First-principles data

| Crystal | Symmetry | Theory | Result |
|---|---|---|---|
| rhombohedral Gd3TiO6 | R3, No. 146 | r2SCAN+U | largest local moment 6.85 μ_B; saturation magnetisation μ_0M_s 0.00 T; E(lowest non-FM order) − E(FM) -11 meV per magnetic atom |
| tetragonal RhCuSn3 | I4mm, No. 107 | PET-OMat-S (machine-learned potential) | softest optical mode frequency at q = 0 (negative if unstable) 27.89 1/cm |